Computed values

We ran r²SCAN + SOC on free carriers (electrons) in Cs(NH3)NH2 [Pnma] and found that its Seebeck coefficient at 300 K (doping 1e+18 per cm³) is -385 μV/K, its Seebeck coefficient at 300 K (doping 1e+19 per cm³) is -196 μV/K and its Seebeck coefficient at 300 K (doping 1e+20 per cm³) is -60 μV/K.

When free carriers (electrons) in cubic SrTiO3 is calculated with HSE06 + SOC, the Seebeck coefficient at 300 K (doping 1e+18 per cm³) is -589 μV/K, the Seebeck coefficient at 300 K (doping 1e+19 per cm³) is -392 μV/K, the Seebeck coefficient at 300 K (doping 1e+20 per cm³) is -206 μV/K and the Seebeck coefficient at 300 K (doping 1e+21 per cm³) is -73 μV/K.